Simulation summary

Q: What does the bands' velocities (r²SCAN, with PBEsol's spin-orbit correction) give for HfTaN (No. 129)?
A: The ħω_p (r²SCAN) is 4.80 eV.